DFT results

formula & space group & method & result \\
\hline
ordered Na0.5Li0.5I & Pmc21 & r2SCAN+rVV10 & lowest optical vibration at Γ 19 cm⁻¹; highest vibration at Γ, with the longitudinal shift 323 cm⁻¹; mean frequency of the polar vibrations 135 cm⁻¹ \\
SbPO4 & P21/m & r2SCAN+rVV10 & lowest optical vibration at Γ 60 cm⁻¹; highest vibration at Γ, with the longitudinal shift 1195 cm⁻¹ \\
K3Be4P5O18 & P21212 & r2SCAN+rVV10 & lowest optical vibration at Γ 23 cm⁻¹; highest vibration at Γ, with the longitudinal shift 1284 cm⁻¹ \\
SnP2O7 & R-3 & r2SCAN+rVV10 & lowest optical vibration at Γ 105 cm⁻¹; highest vibration at Γ, with the longitudinal shift 1278 cm⁻¹ \\
Nb2In7C & R-3m & PBEsol & lowest optical vibration at Γ -16 cm⁻¹; highest vibration at Γ, without the longitudinal shift 631 cm⁻¹ \\
ScCdCsTe3 & Cmcm & r2SCAN+rVV10 & lowest optical vibration at Γ 38 cm⁻¹; highest vibration at Γ, with the longitudinal shift 229 cm⁻¹ \\
alpha-AlF3 & R-3c & r2SCAN+rVV10 & lowest optical vibration at Γ 144 cm⁻¹; highest vibration at Γ, with the longitudinal shift 812 cm⁻¹ \\
Bi2BaRb4 & R3m & r2SCAN & lowest optical vibration at Γ 33 cm⁻¹; highest vibration at Γ, without the longitudinal shift 94 cm⁻¹ \\